DFT results

Crystal  Space group  Case  Method  E_vac − EF [eV]  experimental value
Mn2FeGe(100)  No. 216  top layer MnFe, then MnGe  r2SCAN  3.91  -
SrAu2Sn2(112)  No. 129  top layer AuSn, then Sr2Au2Sn2  r2SCAN  3.87  -
KYbS2(10-14)  No. 166  top layer S, then KYb  r2SCAN  4.77  -
palladosilicide (Pd2Si)  -  (0001) slab, top layer Pd3Si, then Pd3Si2  r2SCAN  4.66  Pd2Si (P-62m): work function 5.1 eV (approximate mid-value of reported values)
Ca2PdPtSn4(100)  No. 38  top layer Sn, then CaPt  r2SCAN  4.14  -
VFe(101)  No. 140  -  PBEsol  4.16  -
HfCu4Si2(001)  No. 136  -  r2SCAN  4.69  -
Ca3AgO(110)  No. 221  -  r2SCAN  2.79  -